Computed values

formula	symmetry	case	functional	remark	result
Co3Ni2Ir4	C2/m	-	DFT-r2SCAN	-	magnetic moment 1.03 μB/atom
Tl4Sc3USe8	R-3m	-	DFT-HSE06	-	calculated band gap 0.76 eV
CaBi2O3(TeO3)	R3	-	DFT-r2SCAN	-	electrons per atom (filled shells, Te 5p) 1.9; band centre from the valence band top (filled shells, Te 5p) -5.06 eV; electrons per atom (filled shells, O 2p) 5.1; band centre from the valence band top (filled shells, O 2p) -3.02 eV
CaMg6Ga	Amm2	-	DFT-r2SCAN	elastically unstable	elastic constant (C11) 62.7 GPa; elastic constant (C12) 15.0 GPa; elastic constant (C13) 29.1 GPa; elastic constant (C22) 81.6 GPa; elastic constant (C23) 27.8 GPa; elastic constant (C33) 43.2 GPa
Sr3CdS4	Pm-3m	-	DFT-r2SCAN	doubtful	hole mass (harmonic mean over directions) 0.706 m_e
LaAu3Si2	C2/m	-	DFT-r2SCAN	-	mean interband ε2 from 800 to 2500 nm 35
Ti3As	P42/n	-	DFT-r2SCAN	-	log moment slope with log volume 5.59; hydrostatic bulk modulus 138 GPa
Hf3CO2	Immm	(001) plane strained biaxially by +1%	CHGNet 0.3.0 (machine-learned potential)	-	lowest optical phonon at the zone centre (negative if imaginary) -133.1 cm⁻¹
Ce2O2Se (cerium oxyselenide)	P-3m1	-	DFT-HSE06	-	calculated band gap 2.61 eV
VMnRu2	Fm-3m	-	DFT-r2SCAN	-	log moment slope with log volume 0.88; hydrostatic bulk modulus 238 GPa
LaLiO2	R-3m	-	PBEsol+D3(BJ)	-	lowest optical phonon at the zone centre (negative if imaginary) 149.0 cm⁻¹
UCo3B2	P6/mmm	-	DFT-r2SCAN	-	elastic constant (C11) 430 GPa; elastic constant (C12) 124 GPa; elastic constant (C13) 170 GPa; elastic constant (C33) 379 GPa; elastic constant (C44) 136 GPa